DFT results

- monoclinic KLi2Be3P3 (C2/m): r²SCAN cell volume V (Z = 16) 2524 Å³, volume per atom 17.53 Å³
- monoclinic HfMoS4 (Pm): optB88-vdW unit-cell volume 119.5 Å³, number of atoms in the cell 6
- NaAg3I4 (P-43m): GGA-PBEsol unit cell volume 287.6 Å³, number of atoms in the cell 8
- orthorhombic BaSr2In4 (Immm): r²SCAN unit cell volume 489.3 Å³, number of formula units Z 2
- orthorhombic Eu2Cu3As4 (Ibam): PBE+U conventional cell volume 732.2 Å³, number of atoms in the cell 36, volume per atom 20.34 Å³
- trigonal TiPt3S8 (P-3m1): r2SCAN+D3(BJ) unit cell volume 226.9 Å³, number of formula units Z 1, volume per atom 18.91 Å³
- orthorhombic GaSb (Immm): LDA unit cell volume 88.30 Å³, number of atoms in the cell 4
- BeGeP2 (I-42d): r²SCAN conventional cell volume (16 atoms) 279.5 Å³, volume per atom 17.47 Å³
- hexagonal Ti4AuAsN2 (P-6m2): SevenNet-l3i5 (machine-learned potential) volume of the conventional unit cell (Z = 1) 107.0 Å³
- Ir2ZrIn (I4/mmm): r²SCAN unit-cell volume 136.7 Å³, number of formula units Z 2, volume per atom 17.09 Å³
- monoclinic LiSi6N4 (Cc): r2SCANh cell volume 1142 Å³, number of formula units Z 8
- Ta2GaC MAX phase (P63/mmc): MACE-MPA-0 (machine-learned potential) volume of the conventional unit cell (8 atoms) 115.6 Å³
- hexagonal CdAg3 (P-6m2): r²SCAN cell volume V (Z = 1) 72.34 Å³
- triclinic NiS2F2 (P-1): r2SCAN+rVV10 conventional cell volume (5 atoms) 73.25 Å³
- monoclinic Au5Bi (P2/m): r²SCAN volume of the conventional unit cell 117.1 Å³, number of formula units Z 1
- TiMoIrO9 (P4mm): GGA-PBEsol cell volume V 163.1 Å³, number of formula units Z 1, volume per atom 13.60 Å³
- monoclinic LaBC (C2/m): r2SCAN+rVV10 conventional cell volume 203.2 Å³, number of formula units Z 4
- ScNaV2O7 (C2): PET-OMat-S+D3(BJ) (machine-learned potential) unit-cell volume 305.1 Å³, number of atoms in the cell 22, volume per atom 13.87 Å³
- FeZnSn2O6 (R3): GGA-PBEsol conventional cell volume (hexagonal axes, 30 atoms) 344.6 Å³, volume per atom 11.49 Å³
- monoclinic HfMoSn2Se8 (C2/m): r2SCAN+rVV10 volume of the unit cell (24 atoms) 602.2 Å³
- hexagonal MnAl3 (P-6m2): r²SCAN volume of the conventional unit cell (28 atoms) 418.6 Å³, volume per atom 14.95 Å³
- hexagonal LiAuF2 (P63/mmc): r²SCAN unit cell volume (8 atoms) 95.44 Å³
- cubic Pd3CuIn4 (Im-3m): r2SCAN+rVV10 unit cell volume 272.3 Å³, number of formula units Z 2
- Cs2ScTlCl6 (Fm-3m): GGA-PBEsol cell volume (Z = 4) 1304 Å³